Computed values

Li2BaCl4 [I422, tetragonal]
functional: r2SCAN
unit cell volume (14 atoms): 351.5 Å³

copper(II) niobate [C2/m, monoclinic]
functional: PET-OMat-S (machine-learned potential)
remark: not the ground state
cell volume: 228.1 Å³
number of formula units Z: 2

Ba3ZnP2O [P4/mmm, tetragonal]
functional: PBE
unit-cell volume (Z = 1): 220.6 Å³

MgCdPd3Si [R3m, rhombohedral]
functional: optB88-vdW
cell volume (hexagonal axes, Z = 3): 297.8 Å³
volume per atom: 16.55 Å³